According to PBE, Rh(111) at −1% strain, 60 °C, 100 Pa (remark: counted from water less hydrogen) has an energy of adsorbed oxygen of 0.69 eV.